compound  space group  system  theory  remark  result  experimental value
WV3S2Se6  P3m1  -  hybrid DFT (HSE06)  doubtful: it includes the strain energy of another functional's geometry  formation energy from the elements -0.85 eV per atom  -
In2NiO4  P4122  -  r²SCANh  -  magnetization M 0.00 μB/atom  -
Sr6YMn(BO3)6  P-1  -  r²SCAN+U  without LO-TO splitting  highest phonon wavenumber at q = 0 (without LO–TO splitting) 1321 cm^-1  -
KNa2SbF6  R3  -  DFT (r2SCAN)  -  number of electrons in occupied 3p states per K atom 6.0; K 3p-band center vs. VBM (occupied states) -11.43 eV; number of electrons in occupied 5s states per Sb atom 1.7; Sb 5s-band center vs. VBM (occupied states) -5.46 eV; number of electrons in occupied 5p states per Sb atom 1.2; Sb 5p-band center vs. VBM (occupied states) -4.19 eV  -
PdNiSe2  Pnnm  -  DFT (r2SCAN)  -  average DOS within approximately ±0.2 eV of the Fermi level 0.525 states/eV per atom  -
chalcopyrite InCuTe2  -  -  Meep, on r²SCAN+rVV10 with the gap of HSE06  -  WGP ER (λ = 248 nm) 41.4 dB; 248 nm transmittance as a wire-grid polarizer 40 %  -
MoWS4  P-6m2  -  r²SCAN+rVV10  -  me* 0.71 m0  -
ZnNi6Mn  P4/mmm  -  DFT (r2SCAN)  -  magnetic polarization J 0.88 T; P(EF) -40 %  -
Y3Ge5/Ga2AsSb(110) interface  -  -  DFT (r2SCAN)  -  specific interfacial energy -0.23 J m⁻²  -
amorphous As13P9Se78  -  -  r²SCAN with HSE06's shift  a learned potential made the glass; this method failed a lab check: Tauc gap, between like materials  calculated optical band gap (Tauc) 1.501 eV  -
amorphous Zr58La30Si12 oxide  -  -  r²SCAN+rVV10  a learned potential made the glass  phonon heat capacity Cv(100 K) in the harmonic approximation 0.179 kJ/(kg K); phonon heat capacity Cv(150 K) in the harmonic approximation 0.270 kJ/(kg K); phonon heat capacity Cv(200 K) in the harmonic approximation 0.339 kJ/(kg K); phonon heat capacity Cv(250 K) in the harmonic approximation 0.389 kJ/(kg K); phonon heat capacity Cv(300 K) in the harmonic approximation 0.425 kJ/(kg K); phonon heat capacity Cv(400 K) in the harmonic approximation 0.472 kJ/(kg K)  -
RhTi2  I4/mmm  -  DFT (r2SCAN)  -  bulk modulus 174 GPa  -
Cu3GeO4(010) slab  Pmn21  10.9 Å film  DFT (r2SCAN)  -  average nearest-neighbor distance ⟨dNN⟩ 1.829 Å; separation of the film's two opposite outermost atomic planes 9.435 Å; minimum atomic pair distance r_min 1.755 Å  -
CaNaRb2Cl5  Cmcm  -  r²SCAN+rVV10  -  magnitude of CQ(Na) 0.976 MHz; max. NQR freq. (Na) 0.489 MHz; Vzz(Ca) 1.77 ×10²¹ V/m²; Ca-site field-gradient asymmetry parameter 0.58; magnitude of CQ(Ca) 1.75 MHz; max. NQR freq. (Ca) 0.361 MHz  -
a-Si40N40O20  -  Au incorporated on the Si site  hybrid DFT (HSE06)  this method missed its lab check in oxides; a learned potential made the glass  standard deviation over sites of the vertical charge transition level above the VBM, charge -1 to -2 0.87 eV; standard deviation over sites of the vertical charge transition level above the VBM, charge -2 to -1 0.52 eV  -
Ag2SrSb2  I4/mmm  -  r²SCAN+rVV10  -  abs. cross section per particle volume (small sphere in water, 400–700 nm) 11 μm²/μm³; abs. cross section per particle volume (small sphere in water, 700–1350 nm) 7.7 μm²/μm³  -
Mo4W3Ta2  P-3m1  -  RPA@r²SCAN  doubtful: it includes the strain energy of another functional's geometry  formation energy from the elements -0.13 eV per atom  -
Zn2SeS  P-4m2  at 600 K  DFT (r2SCAN)  -  percentage ratio of third-order to harmonic forces under classical thermal sampling 29; four-phonon percentage of the total scattering rate of heat-carrying phonons 24; percentage contribution of tunneling to thermal conductivity 1  -
Pb5S2I6  C2/m  -  HSEsol  -  formation energy from the elements -0.66 eV per atom  -
Ti12Zr6O  R-3m  -  DFT (r2SCAN)  -  stiffness coefficient c11 166 GPa; stiffness coefficient c12 85.2 GPa; stiffness coefficient c13 77.1 GPa; stiffness coefficient c33 188 GPa; stiffness coefficient c44 43.2 GPa; stiffness coefficient c14 -0.5 GPa  -
IrKCs2H6  Fm-3m  -  r²SCAN+rVV10  -  formation energy from the elements -0.46 eV per atom  -
Zn2SiO5  Imm2  at 600 K  DFT (r2SCAN)  -  κ_lat (a axis) 1.8 W/mK; phonon thermal conductivity along b 2.0 W/mK; lattice thermal conductivity κl in the c direction 1.9 W/mK  -
VW2NbC4  Cmmm  -  HSE12s  -  average DOS within approximately ±0.2 eV of the Fermi level 0.381 states/eV per atom  -
Ga4AgRh5  P4/mmm  -  DFT (r2SCAN)  -  density of states at the Fermi level 0.27 per eV per atom  -
Zr2Si  I4/mcm  -  revTPSS  doubtful: it includes the strain energy of another functional's geometry  formation energy from the elements -0.88 eV per atom  formation enthalpy = -0.723 eV/atom (CuAl2 type, 298 K)
NbLaBa2O6  I4/m  -  DFT (r2SCAN)  -  softest optical mode frequency at q = 0 (negative if unstable) -43.89 cm^-1  -
Zn2Mn6CN  P4/mmm  -  DFT (r2SCAN)  -  modulus of elasticity in shear 79.3 GPa; modulus of elasticity 194 GPa; Poisson coefficient 0.23; ρ 6.45 g/cm3; bulk modulus 118 GPa; elastic anisotropy index Aᵁ 0.16  -
HfBaS3  Pnma  -  DFT (r2SCAN)  -  Ba rms displacement from equilibrium along a, ⟨u_a²⟩^(1/2), at 298 K 0.121 Å; root-mean-square displacement of barium atoms along b at 298 K 0.111 Å; u_rms,∥c(Ba, 298 K) 0.122 Å; Hf rms displacement from equilibrium along a, ⟨u_a²⟩^(1/2), at 298 K 0.082 Å; root-mean-square displacement of hafnium atoms along b at 298 K 0.084 Å; u_rms,∥c(Hf, 298 K) 0.084 Å  -
Ir8SiO15  R3  close pair  DFT (PBEsol)  doubtful  pair interaction energy E_int (negative values indicate attraction) 1.777 eV  -
RhNb3Te6  P6322  -  DFT (r2SCAN)  -  partial DOS of Rh 4d states at EF per eV and Rh atom 1.24; partial DOS of Nb 4d states at EF per eV and Nb atom 1.18; partial DOS of Te 5s states at EF per eV and Te atom 0.043; partial DOS of Te 5p states at EF per eV and Te atom 0.26  -
Rh2ZrSc  P4/mmm  -  PBEsol+DMFT  -  maximum long-time d-shell magnetic moment in the paramagnetic phase 0.066 μB; highest instantaneous on-site magnetic moment of the d electrons 1.211 μB; mass enhancement factor 1.066  -
Hf2N2S  Immm  -  DFT (r2SCAN)  -  bulk modulus 144 GPa  -